First-principles data

Rh<sub>2</sub>In<sub>5</sub> (space group #194) | r2SCAN | hyperbolic bandwidth: 0.00 eV | C*<sub>ab</sub>: 3 | lightness L*: 78 | CIELAB red–green component: -1 | colour coordinate b*: 3 | minimum plasma energy over polarizations: 1.87 eV
HfTiPd<sub>6</sub> (space group #194) | r2SCAN | hyperbolic bandwidth: 0.00 eV | C*<sub>ab</sub>: 1 | lightness L*: 82.5 | CIELAB red–green component: 0.00 | colour coordinate b*: 0.0 | minimum plasma energy over polarizations: 2.32 eV
Lu<sub>4</sub>Ru<sub>7</sub>Ge<sub>6</sub> (space group #229) | r2SCAN | hyperbolic bandwidth: 0.00 eV | C*<sub>ab</sub>: 6 | lightness L*: 78 | CIELAB red–green component: 1 | colour coordinate b*: 6 | minimum plasma energy over polarizations: 2.29 eV
BaPd<sub>2</sub>Sn (space group #59) | r2SCAN | hyperbolic bandwidth: 1.37 eV | C*<sub>ab</sub>: 17 | lightness L*: 77.9 | CIELAB red–green component: 1 | colour coordinate b*: 17 | minimum plasma energy over polarizations: 0.84 eV
Pr<sub>2</sub>Cu<sub>5</sub>Al<sub>5</sub> (space group #47) | r2SCAN | hyperbolic bandwidth: 0.00 eV | C*<sub>ab</sub>: 2 | lightness L*: 75 | CIELAB red–green component: 2 | colour coordinate b*: -1 | minimum plasma energy over polarizations: 3.46 eV